Calculated properties

monoclinic Pd4GeSi3 [Pm] | PW91 | volume of the conventional unit cell 124.8 Å³ | number of formula units Z 1
tetragonal ZnMgF4 [P-42_1m] | SevenNet-0+D3(BJ) (machine-learned potential) | volume of the conventional unit cell 138.3 Å³ | number of formula units Z 2
rhombohedral Sr3SeO6 [R-3] | r²SCAN | volume of the conventional unit cell (hexagonal axes) 415.2 Å³ | number of atoms in the cell 30
antifluorite distrontium silicide | vdW-DF-cx | volume of the conventional unit cell 432.2 Å³ | number of formula units Z 4
orthorhombic Bi2MgO5 [Cmcm] | GGA-PBEsol | volume of the conventional unit cell (Z = 4) 496.0 Å³ | volume per atom 15.50 Å³
tetragonal TlLi2NO4 [I-42m] | GGA-PBEsol | volume of the conventional unit cell 181.0 Å³ | number of atoms in the cell 16
cubic In15Au17Th16 [I-43m] | r²SCAN | volume of the conventional unit cell 2611 Å³ | number of formula units Z 2
tetragonal PF4I [P4/nmm] | PBE+D3(BJ) | volume of the conventional unit cell (Z = 2) 244.7 Å³